DFT results

| crystal | space group | functional | result |
|---|---|---|---|
| NaCu₂UCl₈ | P-1, no. 2 | r2SCAN+U | cell volume 319.4 Å³; number of formula units Z 1 |
| Tm<sub>2</sub>SeS<sub>2</sub> | C2 | DFT-r2SCAN | cell volume 504.0 Å³; number of atoms in the cell 20 |
| RbInO<sub>2</sub> | R-3m | r2SCAN+D4 | cell volume (hexagonal axes) 184.8 Å³; number of formula units Z 3 |
| InBP<sub>2</sub> | P-4m2 | SevenNet-0 (machine-learned potential) | cell volume (4 atoms) 70.59 Å³ |
| CaGaAsO | P63mc | DFT-HSE06 | cell volume (Z = 2) 152.2 Å³ |
| HgZn<sub>3</sub>SeTe<sub>3</sub> | Pmm2 | DFT-r2SCAN | cell volume 228.3 Å³; number of formula units Z 1; volume per atom 28.54 Å³ |
| NaCu<sub>2</sub>MnTc<sub>4</sub>O<sub>12</sub> | Immm | r2SCAN+U+rVV10 | cell volume 416.8 Å³; number of atoms in the cell 40 |
| Sr<sub>2</sub>NiIrO<sub>6</sub> | I4/m | DFT-r2SCAN | cell volume 241.4 Å³; number of atoms in the cell 20; volume per atom 12.07 Å³ |
| Li<sub>2</sub>RaSiS<sub>4</sub> | I-42m | DFT-r2SCAN | cell volume (Z = 2) 367.5 Å³ |
| C11b Cr2Al | I4/mmm | SCAN | cell volume 73.11 Å³; number of atoms in the cell 6 |
| rock-salt AgBr | Fm-3m | PET-OMAD-S (machine-learned potential) | cell volume (8 atoms) 182.9 Å³ |
| PdSnSe<sub>4</sub> | C2/m | DFT (LDA) | cell volume (12 atoms) 263.5 Å³ |
| Rb<sub>2</sub>PBr<sub>5</sub> | I4mm | BLYP+D3(BJ) | cell volume 550.7 Å³; number of atoms in the cell 16 |
| CuPtAg<sub>4</sub> | C2/m | EAM (force field) | cell volume 186.3 Å³; number of formula units Z 2 |
| La<sub>2</sub>Y<sub>7</sub>HgN<sub>9</sub> | P4/mmm | DFT-r2SCAN | cell volume (Z = 1) 313.9 Å³ |
| Sc<sub>3</sub>NiAu<sub>2</sub> | P4/mmm | DFT-r2SCAN | cell volume 108.8 Å³; number of formula units Z 1 |
| CsLuBeSe<sub>3</sub> | Cmcm | r2SCAN+rVV10 | cell volume 661.9 Å³; number of atoms in the cell 24; volume per atom 27.58 Å³ |
| GaAlN2 | R-3m | DFT-r2SCAN | cell volume (hexagonal axes) 105.9 Å³; number of formula units Z 3 |
| Ta<sub>2</sub>NiIrPt<sub>2</sub>Zn<sub>2</sub> | C222 | DFT-r2SCAN | cell volume 234.0 Å³; number of formula units Z 2; volume per atom 14.62 Å³ |
| Cd<sub>2</sub>ZnS<sub>3</sub> | I-4m2 | DFT-PBE | cell volume (Z = 2) 286.1 Å³ |
| Pd2CuAl | Fmmm | HISS | cell volume 217.6 Å³; number of formula units Z 4; volume per atom 13.60 Å³ |
| face-centered cubic Ac | - | PET-OMat-S (machine-learned potential) | cell volume (4 atoms) 181.8 Å³; volume per atom 45.45 Å³ |
| rock-salt SnP | Fm-3m | DFT-PBEsol | cell volume 167.6 Å³; number of formula units Z 4 |
| Mg<sub>5</sub>SiP<sub>2</sub> | Cc | r2SCAN+rVV10 | cell volume (Z = 8) 1380 Å³; volume per atom 21.57 Å³ |